Simulation summary

HSE06 + spin-orbit coupling predicts that n-type conduction in K2(HCO3)F·H2O (P21/m) has a S (300 K, doping 1e+18 cm⁻³) of -428 uV/K, a S (300 K, doping 1e+19 cm⁻³) of -235 uV/K and a S (300 K, doping 1e+20 cm⁻³) of -81 uV/K.
HSE06 + spin-orbit coupling gives electrons in InSe3 (P1) a S (300 K, doping 1e+18 cm⁻³) of -457 uV/K, a S (300 K, doping 1e+19 cm⁻³) of -262 uV/K, a S (300 K, doping 1e+20 cm⁻³) of -98 uV/K and a S (300 K, doping 1e+21 cm⁻³) of -24 uV/K.